1. rhombohedral PbPdF6 (R-3): G0W0+BSE first bright exciton energy E_X 4.557 eV, refractive index at 589 nm including excitonic effects 1.843